formula & space group & system & theory & result \\
\hline
hexagonal K$_6$InTe$_4$Cl & #186 & $\mathrm{Bi_{Te}}$ center (4-fold site), 1 in 16 & WC & net spin moment of the cell 1 μB; largest spin moment on one atom 0.654 μB \\
2H-vanadium(IV) selenide & - & - & r2SCAN+rVV10 & electron density of states mass 3.8 m_e; effective density of conduction states at 300 K 1.9e+20 per cm³; distance to the next conduction band of its spin 0.30 eV; hole mass 1.8 m_e; hole density of states mass 1.8 m_e; effective density of valence states at 300 K 6.3e+19 per cm³ \\
triclinic zinc monoarsenide (ZnAs) & #2 & - & DFT-r2SCAN & interband ε2 (3 eV) 15; interband ε2 (5 eV) 12 \\
tetragonal Mn$_2$CoB$_2$ & #127 & (211) facet & DFT-r2SCAN & surface energy 2.75 J/m² \\